Calculated properties

SnGeSe<sub>2</sub> (space group Cmc2<sub>1</sub>) by PBE → cell volume V (16 atoms) 423.7 Å³, volume per atom 26.48 Å³
CaCuF<sub>4</sub> (space group Pnc2) by r2SCAN+U → volume of the unit cell 149.8 Å³, number of atoms in the cell 12